Simulation summary

## chalcopyrite BeSnAs2
QSGW results
minimum direct band gap (QSGW): 1.95 eV